In2NaKBr4 [P2/m] / PET-OMAD-S (machine-learned potential) / compression modulus: 18 GPa
CuPt2Ni [P4/mmm] / DFT-r2SCAN / compression modulus: 223 GPa
LiAsF6 [R-3] / DFT-r2SCAN / compression modulus: 22 GPa
Hg2MnHf2 [I4/mmm] / DFT-r2SCAN / compression modulus: 103 GPa
HoAu [Pm-3m] / DFT-r2SCAN / compression modulus: 101 GPa
PbCaNa2Cl6 [R3] / DFT-PBEsol / compression modulus: 25 GPa
La3P2S [Immm] / r2SCAN+rVV10 / compression modulus: 82 GPa
LiCuAl2S4 [P21] / DFT-r2SCAN / compression modulus: 66 GPa
Ni2SrGe [Pmmn] / DFT-r2SCAN / compression modulus: 72 GPa
HfPb2 [Cmcm] / DFT-PBEsol / compression modulus: 81 GPa
calcite CaCO3 [R-3c] / rVV10 / compression modulus: 83 GPa; vs lab value: bulk modulus 74.8 GPa (calcite, isotropic polycrystalline average)
HfTi2C3 [P-3m1] / DFT-r2SCAN / compression modulus: 253 GPa